## Hf3C2O [C2/m]
r2SCAN results
formation energy: -1.67 eV/atom

## TbPd2Ga [Pnma]
r2SCAN results
field gradient Vzz (Pd): -6.33 ×10²¹ V/m²
field gradient's asymmetry (Pd): 0.75
quadrupole coupling size (Pd): 101 MHz
highest NQR line (Pd): 27.8 MHz
field gradient Vzz (Ga): 4.98 ×10²¹ V/m²
field gradient's asymmetry (Ga): 0.11

## carbon ditelluride [Pbcn]
PBEsol results
calculated smallest direct gap: 0.853 eV

## CaRh2GaSi [I4mm]
r2SCAN results
density of states within about 0.2 eV of the Fermi level: 0.392 states/eV per atom

## Y5Co2Zn [I4/mcm]
r2SCAN results
remark: With all its spins parallel, the crystal lies 55 meV per spin above this order in r2SCAN, which is far more than in the model. So its spins don't follow the model, and none of these values can be relied on
Curie Weiss temperature: 318 K

## Cu2PtAl [F-43m]
r2SCAN results
interband ε2 (3 eV): 5.6
interband ε2 (5 eV): 5.8

## Ca2Bi2O7 [P-1]
PET-OMat-S (machine-learned potential) results
bulk modulus: 63 GPa

## AgAsS [Pnma], at 300 K
r2SCAN results
cubic forces at classical thermal displacements percent of harmonic: 22
four phonon percent of heat carrying phonons scattering: 27
tunnelling percent of conductivity: 13

## Zr6SnSi2 [P-62m]
r2SCAN results
formation energy: -0.61 eV/atom

## Ti2CAs [P63/mmc]
HSE06 results
density of states within about 0.4 eV of the Fermi level: 0.450 states/eV per atom
shear modulus (Hill average): 73.80 GPa
Young's modulus (Hill average): 196.2 GPa
elastic constant C11: 236.8 GPa
elastic constant C12: 182.1 GPa
elastic constant C13: 137.9 GPa

## Hg2MgZn3S6 [Cm], shear strain of +6.75% between the [001] and [010] directions
PET-OMat-S (machine-learned potential) results
lowest optical phonon at the zone centre (negative if imaginary): 22.18 cm⁻¹

## HfZrSbN [P-6m2]
HSE06 results
calculated band gap: 0.00 eV

## ordered Ba0.8Sr0.2Te [R-3m]
HSE06 + spin-orbit coupling results
undoped carriers of each sign (900 K): 2.8e+14 per cm³

## GaAl3P2As2 [R3m], neutral Cu in an interstitial position (Cu_i), 32-atom host supercell
r2SCAN results
largest shift of a host atom: 0.099 Å

## CaPd4Ga8 [I4/mmm]
r2SCAN results
shear modulus: 47.2 GPa
Young's modulus: 124 GPa
Poisson ratio: 0.31
density: 8.01 g/cm³
hydrostatic bulk modulus: 110 GPa
universal anisotropy index: 0.10

## LaPbO2Br [I4mm], (001) biaxial strain, ε = -1%
r2SCANh results
calculated smallest direct gap: 4.366 eV

## Ca2Pt3Zn [R-3m]
HSE12s results
volume: 18.5 Å³/atom

## C8H7CdFO6 [P-1]
r2SCAN+rVV10 shifted to the HSE06 gap results
onset of direct absorption at 1 per μm: 4.68 eV
calculated onset above band gap: 0.06 eV
onset of direct absorption at 10 per μm: 4.70 eV
direct absorption at 589 nm: 0.00 per μm
efficiency of an ideal solar cell 0.5 μm thick by direct absorption: 0.0 %

## BaSrP2F10 [Imm2], constrained to the BaSrB2F10 lattice
r2SCAN results
mean electron effective mass: 1.50 m_e

## K2NaLuF6 [I4/m]
HSE06+BSE results
remark: doubtful
binding energy of the lowest direct exciton: 3.666 eV
energy of the lowest bright exciton: 5.979 eV
refractive index at 589 nm with excitons: 1.469

## GdRhZn [Pnma]
r2SCAN results
largest spin moment within a sphere: 7.06 μB
best other order less best altermagnet: -6.0 meV per magnetic atom

## Ga5As3Se3 [Pmm2], at 300 K
r2SCAN+rVV10 results
median free path (heat carriers): 88 nm
median speed (heat carriers): 2.0 km/s
median lifetime (heat carriers): 42 ps

## palladium diphosphide [C2/c]
r2SCAN+rVV10 results
net magnetic moment: 0.00 μB/atom

## TiTaGe2Sb2 [P4mm]
r2SCAN results
remark: metallic, and in good metals electrons carry most of the heat
bulk over shear modulus: 1.40
longitudinal sound speed: 5.13 km/s
transverse sound speed: 3.10 km/s
mean sound speed: 3.43 km/s
Debye temperature: 384 K
minimum lattice thermal conductivity: 0.89 W/(m K)